First-principles data

Ti5TaAl2C4 (space group P-3m1) | r2SCAN | phonon-limited resistivity at 300 K 29.8 μΩ cm